Computed values

CsTbCdSe3 (Cmcm) / BLYP / energy of formation -1.4 eV/atom
PrCu4Al8 (I4/mmm), neutral copper monovacancy, Cu-rich regime / r2SCAN meta-GGA / unrelaxed formation energy 1.14 eV / change of net moment without 4f moments 0.0 μB
Y2HgO4 (C2/m) / r2SCAN meta-GGA / r2SCAN gap without the coupling 2.76 eV
Ti3Pd4Sb4 (I-42m) / r²SCAN+SOC (remark: The undoped crystal's own electrons and holes change the coefficient by 10 μV/K or more up to 10¹⁸ per cm³ at 600 K and up to 10¹⁹ at 900 K, and the second set's often at heavier doping and lower temperature too. Those values hang on the gap, and on giving electrons and holes the same relaxation time) / undoped carriers of each sign (600 K) 3.6e+17 per cm³ / undoped carriers of each sign (900 K) 8.3e+18 per cm³